{"formula": "LiMg(NH3)2(BH4)3", "sg": "P63/m, #176", "xc": "DFT (r2SCAN)", "rms displacement at 298 K (N, c) [Å]": 0.151, "rms displacement at 298 K (N, perpendicular to c) [Å]": 0.189, "rms displacement at 298 K (H, c) [Å]": 0.254, "rms displacement at 298 K (H, perpendicular to c) [Å]": 0.254}
{"formula": "Mn3CrS6", "sg": "R-3", "xc": "DFT (r2SCAN)", "rms displacement at 298 K (Mn, c) [Å]": 0.100, "rms displacement at 298 K (Mn, perpendicular to c) [Å]": 0.088, "rms displacement at 298 K (Cr, c) [Å]": 0.083, "rms displacement at 298 K (Cr, perpendicular to c) [Å]": 0.098, "rms displacement at 298 K (S, c) [Å]": 0.105, "rms displacement at 298 K (S, perpendicular to c) [Å]": 0.098}
{"formula": "tetragonal WB", "xc": "DFT (r2SCAN)", "rms displacement at 298 K (W, c) [Å]": 0.042, "rms displacement at 298 K (W, perpendicular to c) [Å]": 0.045, "rms displacement at 298 K (B, c) [Å]": 0.067, "rms displacement at 298 K (B, perpendicular to c) [Å]": 0.059}
{"formula": "Er2(SeO3)3", "sg": "P-1", "xc": "DFT (r2SCAN)", "rms displacement at 298 K (Er, a) [Å]": 0.076, "rms displacement at 298 K (Er, b) [Å]": 0.089, "rms displacement at 298 K (Er, c) [Å]": 0.084, "rms displacement at 298 K (Se, a) [Å]": 0.091, "rms displacement at 298 K (Se, b) [Å]": 0.092, "rms displacement at 298 K (Se, c) [Å]": 0.082}
{"formula": "epsilon-NiIn", "xc": "DFT (r2SCAN)", "rms displacement at 298 K (Ni, c) [Å]": 0.075, "rms displacement at 298 K (Ni, perpendicular to c) [Å]": 0.079, "rms displacement at 298 K (In, c) [Å]": 0.087, "rms displacement at 298 K (In, perpendicular to c) [Å]": 0.086}
{"formula": "La2Ni2In", "sg": "P4/mbm", "xc": "DFT (r2SCAN)", "rms displacement at 298 K (La, c) [Å]": 0.101, "rms displacement at 298 K (La, perpendicular to c) [Å]": 0.105, "rms displacement at 298 K (Ni, c) [Å]": 0.123, "rms displacement at 298 K (Ni, perpendicular to c) [Å]": 0.157, "rms displacement at 298 K (In, c) [Å]": 0.125, "rms displacement at 298 K (In, perpendicular to c) [Å]": 0.114}
{"formula": "SrCa3Ge2", "sg": "Pmc21, #26", "xc": "DFT (r2SCAN)", "rms displacement at 298 K (Ge, a) [Å]": 0.105, "rms displacement at 298 K (Ge, b) [Å]": 0.104, "rms displacement at 298 K (Ge, c) [Å]": 0.111}
{"formula": "CaInBr3", "sg": "Cmcm, #63", "xc": "r2SCAN+rVV10", "rms displacement at 298 K (Ca, a) [Å]": 0.119, "rms displacement at 298 K (Ca, b) [Å]": 0.160, "rms displacement at 298 K (Ca, c) [Å]": 0.144, "rms displacement at 298 K (In, a) [Å]": 0.198, "rms displacement at 298 K (In, b) [Å]": 0.232, "rms displacement at 298 K (In, c) [Å]": 0.264}
{"formula": "FeNbO4", "sg": "C2/m, #12", "xc": "r2SCAN+U", "rms displacement at 298 K (Fe, a) [Å]": 0.067, "rms displacement at 298 K (Fe, b) [Å]": 0.066, "rms displacement at 298 K (Fe, c) [Å]": 0.067, "rms displacement at 298 K (Nb, a) [Å]": 0.060, "rms displacement at 298 K (Nb, b) [Å]": 0.060, "rms displacement at 298 K (Nb, c) [Å]": 0.060}
{"formula": "LiTiO(AsO4)", "sg": "Pnma, #62", "xc": "DFT (r2SCAN)", "rms displacement at 298 K (As, a) [Å]": 0.071, "rms displacement at 298 K (As, b) [Å]": 0.063, "rms displacement at 298 K (As, c) [Å]": 0.063, "rms displacement at 298 K (O, a) [Å]": 0.098, "rms displacement at 298 K (O, b) [Å]": 0.100, "rms displacement at 298 K (O, c) [Å]": 0.088}
{"formula": "RbSeF5", "sg": "Pnma", "xc": "DFT (r2SCAN)", "rms displacement at 298 K (F, a) [Å]": 0.200, "rms displacement at 298 K (F, b) [Å]": 0.190, "rms displacement at 298 K (F, c) [Å]": 0.184}
{"formula": "Rb2LiAsO4", "sg": "Cmc21, #36", "xc": "DFT (r2SCAN)", "rms displacement at 298 K (Rb, a) [Å]": 0.135, "rms displacement at 298 K (Rb, b) [Å]": 0.147, "rms displacement at 298 K (Rb, c) [Å]": 0.133, "rms displacement at 298 K (Li, a) [Å]": 0.126, "rms displacement at 298 K (Li, b) [Å]": 0.136, "rms displacement at 298 K (Li, c) [Å]": 0.126}
{"formula": "In3SnO6", "sg": "R-3, #148", "xc": "DFT (r2SCAN)", "rms displacement at 298 K (In, c) [Å]": 0.073, "rms displacement at 298 K (In, perpendicular to c) [Å]": 0.070, "rms displacement at 298 K (Sn, c) [Å]": 0.068, "rms displacement at 298 K (Sn, perpendicular to c) [Å]": 0.065, "rms displacement at 298 K (O, c) [Å]": 0.087, "rms displacement at 298 K (O, perpendicular to c) [Å]": 0.085}
{"formula": "Ca5Mn4O9", "sg": "Cm, #8", "xc": "r2SCAN+U", "rms displacement at 298 K (Ca, a) [Å]": 0.072, "rms displacement at 298 K (Ca, b) [Å]": 0.068, "rms displacement at 298 K (Ca, c) [Å]": 0.071, "rms displacement at 298 K (Mn, a) [Å]": 0.081, "rms displacement at 298 K (Mn, b) [Å]": 0.089, "rms displacement at 298 K (Mn, c) [Å]": 0.082}
{"formula": "2H-TaSe2", "sg": "P63/mmc, #194", "xc": "r2SCAN+rVV10", "rms displacement at 298 K (Ta, c) [Å]": 0.093, "rms displacement at 298 K (Ta, perpendicular to c) [Å]": 0.073, "rms displacement at 298 K (Se, c) [Å]": 0.088, "rms displacement at 298 K (Se, perpendicular to c) [Å]": 0.082}
{"formula": "Sr3In2As4", "sg": "C2/c, #15", "xc": "r2SCAN+rVV10", "rms displacement at 298 K (As, a) [Å]": 0.100, "rms displacement at 298 K (As, b) [Å]": 0.092, "rms displacement at 298 K (As, c) [Å]": 0.118}
{"formula": "LaMg2Ni9", "sg": "R-3m, #166", "xc": "DFT (r2SCAN)", "rms displacement at 298 K (La, c) [Å]": 0.083, "rms displacement at 298 K (La, perpendicular to c) [Å]": 0.078, "rms displacement at 298 K (Mg, c) [Å]": 0.087, "rms displacement at 298 K (Mg, perpendicular to c) [Å]": 0.090, "rms displacement at 298 K (Ni, c) [Å]": 0.073, "rms displacement at 298 K (Ni, perpendicular to c) [Å]": 0.081}
{"formula": "RbSnSe2S", "sg": "P-1, #2", "xc": "r2SCAN+rVV10", "rms displacement at 298 K (Se, a) [Å]": 0.146, "rms displacement at 298 K (Se, b) [Å]": 0.190, "rms displacement at 298 K (Se, c) [Å]": 0.163, "rms displacement at 298 K (S, a) [Å]": 0.119, "rms displacement at 298 K (S, b) [Å]": 0.194, "rms displacement at 298 K (S, c) [Å]": 0.129}
{"formula": "BaCeN2", "sg": "P63/mmc", "xc": "DFT (r2SCAN)", "rms displacement at 298 K (Ba, c) [Å]": 0.091, "rms displacement at 298 K (Ba, perpendicular to c) [Å]": 0.086, "rms displacement at 298 K (Ce, c) [Å]": 0.074, "rms displacement at 298 K (Ce, perpendicular to c) [Å]": 0.069, "rms displacement at 298 K (N, c) [Å]": 0.096, "rms displacement at 298 K (N, perpendicular to c) [Å]": 0.110}
{"formula": "BaGdAgS3", "sg": "Cmcm, #63", "xc": "r2SCAN+rVV10", "rms displacement at 298 K (Ag, a) [Å]": 0.113, "rms displacement at 298 K (Ag, b) [Å]": 0.116, "rms displacement at 298 K (Ag, c) [Å]": 0.103, "rms displacement at 298 K (Ba, a) [Å]": 0.089, "rms displacement at 298 K (Ba, b) [Å]": 0.095, "rms displacement at 298 K (Ba, c) [Å]": 0.140}
{"formula": "SmMn(SeO3)2Cl", "sg": "P-1, #2", "xc": "r2SCAN+U", "rms displacement at 298 K (Sm, a) [Å]": 0.075, "rms displacement at 298 K (Sm, b) [Å]": 0.087, "rms displacement at 298 K (Sm, c) [Å]": 0.085, "rms displacement at 298 K (Mn, a) [Å]": 0.105, "rms displacement at 298 K (Mn, b) [Å]": 0.103, "rms displacement at 298 K (Mn, c) [Å]": 0.098}
{"formula": "K3Eu(PO4)2", "sg": "P21/m", "xc": "DFT (r2SCAN)", "rms displacement at 298 K (P, a) [Å]": 0.080, "rms displacement at 298 K (P, b) [Å]": 0.082, "rms displacement at 298 K (P, c) [Å]": 0.074, "rms displacement at 298 K (O, a) [Å]": 0.116, "rms displacement at 298 K (O, b) [Å]": 0.122, "rms displacement at 298 K (O, c) [Å]": 0.104}
{"formula": "benitoite-type BaZrSi3O9", "xc": "DFT (r2SCAN)", "rms displacement at 298 K (Ba, c) [Å]": 0.134, "rms displacement at 298 K (Ba, perpendicular to c) [Å]": 0.097, "rms displacement at 298 K (Zr, c) [Å]": 0.064, "rms displacement at 298 K (Zr, perpendicular to c) [Å]": 0.072, "rms displacement at 298 K (Si, c) [Å]": 0.072, "rms displacement at 298 K (Si, perpendicular to c) [Å]": 0.067}
{"formula": "ScSe2", "sg": "C2/m, #12", "xc": "DFT (r2SCAN)", "rms displacement at 298 K (Sc, a) [Å]": 0.094, "rms displacement at 298 K (Sc, b) [Å]": 0.096, "rms displacement at 298 K (Sc, c) [Å]": 0.090, "rms displacement at 298 K (Se, a) [Å]": 0.082, "rms displacement at 298 K (Se, b) [Å]": 0.100, "rms displacement at 298 K (Se, c) [Å]": 0.091}